DFT results

r2SCAN meta-GGA gives orthorhombic Ir5VTi6 in Cmmm, #65 a net moment per formula unit of 0.00 μB. HSE06 hybrid DFT gives In6WO12 in R-3 a net moment per formula unit of 0.00 μB.